First-principles data

GaAs, Be incorporated on the Ga sublattice complexed with Sn incorporated on the Ga sublattice; r²SCAN; lowest obtained energy ΔE_min at 5.67 Å defect spacing and charge 0, measured from the closest-pair configuration 0.09 eV